* BiSe$_4$Ta (space group C2/m, monoclinic): r2SCAN+D3(BJ) unit cell volume (12 atoms) 318.0 Å³